Simulation summary

1. ZnMgSe2 (space group R3m): DFT (PBEsol) unit cell volume (hexagonal axes) 290.8 Å³, number of formula units Z 3
2. TiRuAl2 (space group F-43m): vdW-DF2 unit cell volume (Z = 4) 242.6 Å³
3. CuTlK2Cl4 (space group Cmcm): r2SCAN+rVV10 unit cell volume (Z = 4) 887.0 Å³
4. Ti7Ni6 (space group R-3m): SevenNet-l3i5 (machine-learned potential) unit cell volume (hexagonal axes, Z = 3) 530.7 Å³
5. SiO2 (space group I41/amd): PBEsol+D3 unit cell volume 103.2 Å³, number of formula units Z 4
6. AuAgLu2Sr2S6 (space group Amm2): PET-OMAD-S (machine-learned potential) unit cell volume 517.7 Å³, number of formula units Z 2
7. ZnPt3CaSr (space group R3m): hybrid DFT (HSE06) unit cell volume (hexagonal axes) 346.9 Å³, number of formula units Z 3
8. SrLi2PH (space group Cmcm): DFT (r2SCAN) unit cell volume 326.3 Å³, number of atoms in the cell 20
9. Al3Pt2 (space group I4/mmm): HSEsol unit cell volume 144.5 Å³, number of atoms in the cell 10
10. Bi8Te3 (space group R-3m): SCAN+rVV10 unit cell volume (hexagonal axes) 1125 Å³, number of atoms in the cell 33, volume per atom 34.09 Å³
11. SnCdF4 (space group C2/c): DFT (PBEsol) unit cell volume 361.7 Å³, number of atoms in the cell 24
12. Ba2CuSi (space group R3m): PET-OMAD-S (machine-learned potential) unit cell volume (hexagonal axes, Z = 3) 428.2 Å³
13. ZrSiBr2F6 (space group P-42_1m): DFT (r2SCAN) unit cell volume 525.0 Å³, number of formula units Z 2, volume per atom 26.25 Å³
14. HgPbS2 (space group P3m1): SevenNet-0 (machine-learned potential) unit cell volume (12 atoms) 374.0 Å³
15. C6H8N2O2 (space group P2_1/c): r2SCAN+rVV10 unit cell volume (Z = 2) 298.9 Å³, volume per atom 8.303 Å³
16. L12 FeNi3 (space group Pm-3m): DFT (PBEsol) unit cell volume 42.42 Å³, number of atoms in the cell 4, volume per atom 10.61 Å³
17. Pb6S5Se (space group C2/m): DFT (PBEsol) unit cell volume 627.7 Å³, number of atoms in the cell 24, volume per atom 26.15 Å³
18. Ag2Li (space group P-3m1): DFT (PBE) unit cell volume 50.97 Å³, number of atoms in the cell 3, volume per atom 16.99 Å³
19. TeBiBr (space group P3m1): r2SCAN+D4 unit cell volume (Z = 1) 106.5 Å³
20. Ru2Tm3Ge3 (space group Cmcm): DFT (r2SCAN) unit cell volume (Z = 4) 615.7 Å³
21. NiPdSi2 (space group Pmn21): DFT (PBEsol) unit cell volume (8 atoms) 106.0 Å³
22. triclinic thallium antimony sulfide: HSEsol unit cell volume (Z = 4) 421.3 Å³, volume per atom 26.33 Å³
23. TiSiC2 (space group P6_3mc): PET-MAD-S 1.6 (machine-learned potential) unit cell volume 93.94 Å³, number of formula units Z 2
24. InCo2Nb2 (space group P4/mbm): DFT (r2SCAN) unit cell volume 151.6 Å³, number of atoms in the cell 10